DFT results

r2SCAN predicts that Ta2Fe3Ru (#194) has an E_above_hull of 55 meV per atom, a cohesive energy per atom of 6.16 eV atom⁻¹, a Fermi-level density of states of 0.92 per eV per atom, a γ_band of 13.02 mJ/(mol K²), a volumetric mass density of 12.52 g cm⁻³ and a formation enthalpy with spin-orbit coupling of -0.136 eV atom⁻¹.
r2SCAN gives Pd3PtCu (P21/m) an E_above_hull of 53 meV per atom, a cohesive energy per atom of 4.40 eV atom⁻¹, a Fermi-level density of states of 1.06 per eV per atom, a γ_band of 12.50 mJ/(mol K²), a volumetric mass density of 13.27 g cm⁻³ and a formation enthalpy with spin-orbit coupling of -0.031 eV atom⁻¹.
r2SCAN predicts that Sr2CaZn3 (#123) has an E_above_hull of 47 meV per atom, a cohesive energy per atom of 1.86 eV atom⁻¹, a Fermi-level density of states of 0.69 per eV per atom, a γ_band of 9.72 mJ/(mol K²) and a volumetric mass density of 4.12 g cm⁻³.
r²SCAN+U+rVV10 predicts that Rb2KCu2Cl7 (#139) has an E_above_hull of 37 meV per atom, a Fermi-level density of states of 0.15 per eV per atom, a γ_band of 4.1 mJ/(mol K²) and a volumetric mass density of 3.27 g cm⁻³.
PBEsol+DMFT gives TaCo (#221) (biaxially strained by -3% in the (001) plane, cell otherwise fixed) (remark: not the ground state) a Sommerfeld constant of 10.548 mJ/(mol K²).
PBEsol+DMFT predicts that C15 TaV2 has a Sommerfeld constant of 17.715 mJ/(mol K²).
PBEsol+DMFT at 600 K with a fixed double counting, paramagnetic predicts that NiPt (#141) (double counting: fixed, bands: pbesol, kelvin: 600) has a DMFT-calculated electronic gap of the paramagnet of 0.0 eV, an effective mass enhancement from dynamical mean-field theory of 1.51, a coefficient of the T-linear electronic heat capacity per formula unit in DMFT of 16.3 mJ/(mol K²), a largest long-lived local moment along one axis in paramagnetic DMFT of 0.30 μB and a highest DMFT-calculated instantaneous local moment along the quantization axis of 1.06 μB. As measured, Pt0.5Ni0.5 (alloy, disordered fcc, Fm-3m) has a band gap of 0 eV (a metal, no gap) and a Sommerfeld coefficient of 12.81 mJ/(mol K²) (polycrystal, disordered, low-temperature specific heat).
PBEsol+DMFT predicts that TiZnBi (#139) has a Sommerfeld constant of 7.641 mJ/(mol K²).
PBEsol+DMFT gives a (001) slab of CoTi2Se4 (#12) (10.7 Å thin film) a Sommerfeld constant of 22.659 mJ/(mol K²).
PBEsol+DMFT gives Ba2Cu3O5 (#65) a Sommerfeld constant of 11.57 mJ/(mol K²).
r2SCAN gives Nb2W3Mo4 (#164) an E_above_hull of 0.0 meV per atom, a cohesive energy per atom of 6.68 eV atom⁻¹, a Fermi-level density of states of 0.43 per eV per atom, a γ_band of 9.18 mJ/(mol K²), a volumetric mass density of 12.8 g cm⁻³ and a formation enthalpy with spin-orbit coupling of -0.089 eV atom⁻¹.
r²SCAN+U gives K2UW3O12 (#166) an E_above_hull of 58 meV per atom, a Fermi-level density of states of 0.13 per eV per atom, a γ_band of 5.4 mJ/(mol K²), a volumetric mass density of 6.02 g cm⁻³ and a DOS at E_F with SOC of 0.14 per eV per atom.
r2SCAN gives Ba2RhPt3Sb4 (#115) an E_above_hull of 19 meV per atom, a cohesive energy per atom of 4.54 eV atom⁻¹, a Fermi-level density of states of 0.58 per eV per atom, a γ_band of 13.7 mJ/(mol K²), a volumetric mass density of 9.99 g cm⁻³ and a formation enthalpy with spin-orbit coupling of -0.841 eV atom⁻¹.
r2SCAN gives EuAl2Ge (Pnma) an E_above_hull of 0.0 meV per atom, a cohesive energy per atom of 3.81 eV atom⁻¹, a Fermi-level density of states of 0.13 per eV per atom, a γ_band of 1.24 mJ/(mol K²) and a volumetric mass density of 5.36 g cm⁻³.
PBEsol+DMFT at 600 K with a fixed double counting predicts that La12CoNi6 (#204) (double counting: fixed, bands: pbesol, kelvin: 600) has a magnetic-ion character at the poorer band edge in DMFT, set to 0 if gapless or if a wide band determines the gap of 0.00 % and an electronic heat capacity coefficient by DMFT of 99 mJ/(mol K²).
r2SCAN predicts that Nb12VAl3 (#47) has an E_above_hull of 22 meV per atom, a cohesive energy per atom of 5.97 eV atom⁻¹, a Fermi-level density of states of 1.05 per eV per atom, a γ_band of 39.5 mJ/(mol K²) and a volumetric mass density of 7.45 g cm⁻³.